At the a hydrogen-like model (on r²SCAN+rVV10's band mass) level, antisite Ag on the Sn sublattice (AgSn) in monoclinic SnZnAg<sub>2</sub>Te<sub>3</sub>S [Cm] (remark: a hydrogen-like estimate) shows an acceptor transition level of the defect above the valence band maximum (HSE06) of 0.05 eV and a HSE06 ionization energy of the deepest defect level, measured from the nearer band edge of 0.05 eV.